1. CoIr2Ni in C2/m, monoclinic, +1.5% uniaxial strain along [100], other dimensions held: PBEsol+DMFT Sommerfeld parameter γ 35.620 mJ/(mol K²)
2. YAuBi2 in I4/mmm: r²SCAN+rVV10 energy above the convex hull 85 meV per atom, energy of cohesion 3.86 eV atom⁻¹, Fermi-level density of states 0.38 per eV per atom, Sommerfeld parameter γ from the bare DOS at E_F 3.64 mJ/(mol K²), density 11.31 g cm⁻³, heat of formation with spin-orbit effects included -0.531 eV atom⁻¹
3. CuAl with 4 of 10 Al atoms replaced by Zn: DFT-r2SCAN volume change vs. the unreacted elements 0.963 %, energy of formation ΔE_f -0.191 eV/atom, reaction energy for formation from competing phases 0.0091 eV/atom
4. Au2In3PtSc2Y in Amm2, orthorhombic: DFT-r2SCAN energy above the convex hull 8 meV per atom, energy of cohesion 4.42 eV atom⁻¹, Fermi-level density of states 0.43 per eV per atom, Sommerfeld parameter γ from the bare DOS at E_F 9.09 mJ/(mol K²), density 9.82 g cm⁻³, heat of formation with spin-orbit effects included -0.893 eV atom⁻¹
5. Ge3Sc2Zn2 in C2/m, monoclinic: DFT-r2SCAN energy above the convex hull 29 meV per atom, energy of cohesion 3.74 eV atom⁻¹, Fermi-level density of states 0.30 per eV per atom, Sommerfeld parameter γ from the bare DOS at E_F 4.97 mJ/(mol K²), density 5.64 g cm⁻³
6. crystalline PtSn2: DFT-r2SCAN volume change vs. the unreacted elements -3.36 %, energy of formation ΔE_f -151.17 kJ/mol, reaction energy for formation from competing phases -6.78 kJ/mol, Young modulus 82.400 GPa, bulk modulus 106.1 GPa, G 30.1 GPa
7. GaLa3P in C2/m, monoclinic: r²SCAN+rVV10 energy above the convex hull 87 meV per atom, energy of cohesion 4.80 eV atom⁻¹, Fermi-level density of states 0.72 per eV per atom, Sommerfeld parameter γ from the bare DOS at E_F 8.45 mJ/(mol K²), density 5.57 g cm⁻³
8. ScSn2 in I41/amd, tetragonal: DFT-r2SCAN Cv (T = 50 K) 30.9 J/(mol K), Cv (T = 100 K) 56.1 J/(mol K), Cv (T = 200 K) 69.3 J/(mol K), Cv (T = 298 K) 72.3 J/(mol K), Cv (T = 600 K) 74.1 J/(mol K), Cv (T = 1000 K) 74.7 J/(mol K)